First-principles data

ordered RhSeBr0.5Cl0.5 (Cm, monoclinic) by r2SCAN+rVV10 => in-plane electron effective mass 0.45 m₀, density of states effective mass for electrons 1.0 m₀, CB effective density of states at 300 K 2.6e+19 cm^-3, energy distance from the lowest conduction band to the next 0.40 eV, effective mass of a hole (m*h) 1.4 m₀, hole effective mass parallel to the layers 1.5 m₀